Computed values

Ti3Zr [P-6m2]
functional: PBEsol+DMFT
electronic heat capacity coefficient: 9.504 mJ/(mol K²)

CMo2 [P-31m, no. 162]
functional: PBEsol+DMFT
electronic heat capacity coefficient: 5.328 mJ/(mol K²)
experiment: MoC0.5 (α-CMo2, orthorhombic, Pbcn): Sommerfeld coefficient = 3.41 mJ/(mol K²) (carbon ordered, low-temperature heat capacity)

Co2TaTe3 [P2_1/m, no. 11], nanosheet, 2 ML
functional: PBEsol+DMFT
electronic heat capacity coefficient: 32.622 mJ/(mol K²)

BRh6Sc2(111) slab [Fm-3m, no. 225], slab thickness = 4.6 Å
functional: PBEsol+DMFT
electronic heat capacity coefficient: 34.020 mJ/(mol K²)

body-centered cubic Mo
functional: PBEsol+DMFT
electronic heat capacity coefficient: 1.517 mJ/(mol K²)
experiment: Sommerfeld coefficient = 1.8 mJ/(mol K²) (bcc)

Ni5In2Sn [I4/mmm]
functional: PBEsol+DMFT
electronic heat capacity coefficient: 18.856 mJ/(mol K²)

Y5Ti3N8 [R-3m], -1.6% uniaxial strain along [1-100]
functional: PBEsol+DMFT
electronic heat capacity coefficient: 12.93 mJ/(mol K²)

CrTaW2 [Imm2, no. 44]
functional: PBEsol+DMFT
electronic heat capacity coefficient: 4.340 mJ/(mol K²)

AuMo2 [I4/mmm, no. 139]
functional: PBEsol+DMFT
electronic heat capacity coefficient: 5.868 mJ/(mol K²)

VCuSn2 [P4/mmm]
functional: PBEsol+DMFT
remark: not the ground state
electronic heat capacity coefficient: 18.560 mJ/(mol K²)

CoGe [Pnma, no. 62], lattice fixed to that of CoSi
functional: PBEsol+DMFT
electronic heat capacity coefficient: 4.832 mJ/(mol K²)

CoNb2 [I4/mcm, no. 140]
functional: PBEsol+DMFT
electronic heat capacity coefficient: 7.167 mJ/(mol K²)

TiWCo5RuAl4 [Pmmm]
functional: PBEsol+DMFT
electronic heat capacity coefficient: 42.18 mJ/(mol K²)

TaVIr2 [I4/mmm]
functional: PBEsol+DMFT
electronic heat capacity coefficient: 11.892 mJ/(mol K²)

C3Ta2V [P4/mmm, no. 123]
functional: PBEsol+DMFT
electronic heat capacity coefficient: 6.846 mJ/(mol K²)

Ag2GaRuSc4 [R-3m, no. 166]
functional: PBEsol+DMFT
electronic heat capacity coefficient: 12.312 mJ/(mol K²)